Calculated properties

Q: What does r²SCAN give for SnSrTeO6 in P312, #149 (300 K)?
A: The grain-interior phonon thermal conductivity parallel to a at 100 nm grain size is 6.5 W/(m·K), the lattice contribution to the thermal conductivity along b within one grain of size 100 nm is 6.5 W/(m·K) and the lattice thermal conductivity κL of an individual 100 nm crystallite along the c axis is 3.0 W/(m·K).

Task: estimate the r²SCAN result for Cu2BaF8 in C2, #5 (300 K).
Answer: grain-interior phonon thermal conductivity parallel to a at 100 nm grain size 0.75 W/(m·K), lattice contribution to the thermal conductivity along b within one grain of size 100 nm 0.60 W/(m·K) and lattice thermal conductivity κL of an individual 100 nm crystallite along the c axis 0.71 W/(m·K)

Task: estimate the r2SCAN+U result for CrLaSrO4 in I4mm, #107 (600 K).
Answer: grain-interior phonon thermal conductivity parallel to a at 100 nm grain size 2.5 W/(m·K), lattice contribution to the thermal conductivity along b within one grain of size 100 nm 2.5 W/(m·K) and lattice thermal conductivity κL of an individual 100 nm crystallite along the c axis 2.3 W/(m·K)

Q: What does r2SCAN+rVV10 give for MgTe in P42/mnm, #136 (300 K)?
A: The grain-interior phonon thermal conductivity parallel to a at 100 nm grain size is 2.7 W/(m·K), the lattice contribution to the thermal conductivity along b within one grain of size 100 nm is 2.7 W/(m·K) and the lattice thermal conductivity κL of an individual 100 nm crystallite along the c axis is 3.6 W/(m·K).

Task: estimate the r²SCAN result for post-perovskite RuCaO3 (300 K).
Answer: grain-interior phonon thermal conductivity parallel to a at 100 nm grain size 19 W/(m·K), lattice contribution to the thermal conductivity along b within one grain of size 100 nm 5.3 W/(m·K) and lattice thermal conductivity κL of an individual 100 nm crystallite along the c axis 9.7 W/(m·K)

Task: estimate the r2SCAN+U result for Mg2CrV3O8 in R-3 (at 600 K).
Answer: grain-interior phonon thermal conductivity parallel to a at 100 nm grain size 8.6 W/(m·K), lattice contribution to the thermal conductivity along b within one grain of size 100 nm 8.6 W/(m·K) and lattice thermal conductivity κL of an individual 100 nm crystallite along the c axis 9.1 W/(m·K)

Task: estimate the r²SCAN result for AlCaLiN2 in P21/c, #14 (300 K).
Answer: grain-interior phonon thermal conductivity parallel to a at 100 nm grain size 5.9 W/(m·K), lattice contribution to the thermal conductivity along b within one grain of size 100 nm 6.1 W/(m·K) and lattice thermal conductivity κL of an individual 100 nm crystallite along the c axis 6.5 W/(m·K)

Q: What does r2SCAN+rVV10 give for WHg2O4 in C2/c, #15 (600 K)?
A: The grain-interior phonon thermal conductivity parallel to a at 100 nm grain size is 1.1 W/(m·K), the lattice contribution to the thermal conductivity along b within one grain of size 100 nm is 0.56 W/(m·K) and the lattice thermal conductivity κL of an individual 100 nm crystallite along the c axis is 1.2 W/(m·K).